Computed values

crystal & symmetry & system & theory & mean fractional linewidth ⟨Γ/ω⟩ at T = 300 K from the r2SCAN+U phonon Boltzmann equation [%] & wave-like tunneling fraction of the lattice thermal conductivity at 300 K from the Boltzmann transport equation with r2SCAN+U [%] \\
\hline
Cs$_4$KNiO$_4$ & P2$_1$/c & temperature: 300 & Boltzmann equation in r²SCAN+U & 6.62 & 52.25 \\